Computed values

Within r2SCAN, a neutral O vacancy (V$_{\mathrm{O}}$) in rhombohedral rhodium sulfate (R$\bar{3}$, rhombohedral) (site 18f at 0.1 0.53 0.37, O-rich) is found to have a unrelaxed formation energy of 3.32 eV and a change of net moment of 0.0 μB.
Within r2SCAN, orthorhombic Y$_3$Rh$_3$Ga$_8$ (Immm, orthorhombic) is found to have an electron phonon coupling lambda of 0.56, a three lowest branches share of lambda of 15 %, a superconducting temperature of 1.8 K, a superconducting temperature anisotropic of 2.0 K, a superconducting temperature by McMillan's formula of 2.0 K and a superconducting temperature by Allen and Dynes formula of 2.1 K.
The W–Sc complex (W$_{\mathrm{Hf}}$–Sc$_{\mathrm{Hf}}$) in ordered Hf$_{0.5}$Zr$_{0.5}$O$_2$ (Pc, monoclinic) (an ordered alloy) was studied in PBE0, where its metastable transition level above valence band (-2/-3) equals 5.55 eV.
Within r2SCAN, rhombohedral Mg$_2$ZnNpO$_6$ (R3, rhombohedral) is found to have a calculated band gap of 1.98 eV.